Calculated properties

With r2SCAN+D3(BJ), we obtain for F5Se2Si (C2/m) a unit cell volume of 250.4 Å³ and a number of formula units Z of 2. Calculations on NbSbZr (I4/mmm) with TM yield a unit cell volume (12 atoms) of 249.1 Å³. With DFT (PBEsol), we obtain for La2O3 (R-3c) a volume of the conventional unit cell (hexagonal axes) of 514.2 Å³ and a number of atoms in the cell of 30. Calculations on Cl3KTi (P63/mmc) with rev-vdW-DF2 yield a unit cell volume (10 atoms) of 238.0 Å³. Calculations on SSeSi2Zr2 (P4mm) with PET-OMAD-S (machine-learned potential) yield a unit cell volume of 103.6 Å³ and a number of formula units Z of 1. Calculations on CuPt2Ti (I4/mmm) with DFT (PBEsol) yield a volume of the conventional unit cell (Z = 2) of 112.0 Å³. Calculations on Mg3S2Se (Cc) with r2SCAN meta-GGA yield a unit cell volume (Z = 4) of 569.3 Å³. With HSE06 hybrid DFT, we obtain for CSbTi6 (R-3) a conventional cell volume (hexagonal axes) of 384.6 Å³ and a number of formula units Z of 3. With PET-MAD-S 1.6 (machine-learned potential), we obtain for FO2Ta (P42/mmc) a conventional cell volume (Z = 2) of 119.8 Å³. Calculations on CuLaS4Y (I4mm) with PET-MAD-S 1.6 (machine-learned potential) yield a cell volume of 284.3 Å³, a number of formula units Z of 2 and a volume per atom of 20.31 Å³. Calculations on CsCu2Br3 (Cmcm) with WC yield a volume of the conventional unit cell of 663.7 Å³ and a number of atoms in the cell of 24. With mBEEF, we obtain for CoO2Sr2Te2Zn (P3m1) a unit-cell volume (8 atoms) of 188.8 Å³. Calculations on CoIrPd (I4mm) with r2SCAN meta-GGA yield a unit cell volume (6 atoms) of 81.54 Å³. With r2SCAN+D3(BJ), we obtain for C16H16N2S4 (P-1) a unit cell volume (Z = 1) of 401.0 Å³. With r2SCAN meta-GGA, we obtain for Ba8O32RuSr23 (Pmmm) a conventional cell volume of 1167 Å³, a number of formula units Z of 1 and a volume per atom of 18.23 Å³. Calculations on Cd4SSe3Te2Zn2 (C2) with PET-OMAD-S+D3(BJ) (machine-learned potential) yield a conventional cell volume (24 atoms) of 634.3 Å³. Calculations on Au2Lu (I4/mmm) with r2SCAN+D3 yield a conventional cell volume (6 atoms) of 116.6 Å³ and a volume per atom of 19.43 Å³. Calculations on CaGe2La2Pt (Pnma) with r2SCAN meta-GGA yield a cell volume of 636.7 Å³ and a number of atoms in the cell of 24. With LAK, we obtain for CdPbSn2Te4 (P2/m) a unit cell volume of 275.8 Å³, a number of atoms in the cell of 8 and a volume per atom of 34.48 Å³. With r2SCAN+rVV10, we obtain for Ag2MgSiTe4 (I-42m) a cell volume of 492.9 Å³, a number of formula units Z of 2 and a volume per atom of 30.81 Å³. With DFT (PBEsol), we obtain for Ga2LaSi2 (P-3m1) a volume of the conventional unit cell of 106.0 Å³ and a number of atoms in the cell of 5. Calculations on AgNb3Ru4 (I4/mmm) with DFT (PBEsol) yield a unit-cell volume (Z = 2) of 245.2 Å³. Calculations on Ge26PbTe27 (Fm-3m) with HSEsol yield a unit-cell volume (Z = 4) of 5605 Å³. With DFT (PBEsol), we obtain for B2 RuSi a cell volume of 24.62 Å³ and a number of formula units Z of 1. With r2SCAN meta-GGA, we obtain for CaFe2O4 (R3m) a unit cell volume (hexagonal axes, Z = 6) of 504.4 Å³. Calculations on Se5Ta2 (Cmmm) with r2SCAN meta-GGA yield a conventional cell volume (14 atoms) of 397.6 Å³ and a volume per atom of 28.40 Å³. With MACE-MPA-0 (machine-learned potential), we obtain for Mg2NiRhSb2 (Ibam) a volume of the conventional unit cell of 465.8 Å³ and a number of formula units Z of 4. With r2SCAN+rVV10, we obtain for AsCs2In2 (I4/mmm) a volume of the conventional unit cell of 769.8 Å³ and a number of atoms in the cell of 20. With DFT (PBEsol), we obtain for CdHgSeTe (P3m1) a volume of the unit cell of 126.2 Å³, a number of formula units Z of 1 and a volume per atom of 31.55 Å³. With Stillinger-Weber (force field), we obtain for ordered ZnS0.75Se0.25 (P3m1) a volume of the conventional unit cell (16 atoms) of 329.6 Å³. With DFT (PBEsol), we obtain for TaW (P4/nmm) a cell volume (Z = 2) of 66.24 Å³. Calculations on PdRhV6 (Pm-3) with SCAN yield a unit cell volume of 106.9 Å³ and a number of formula units Z of 1.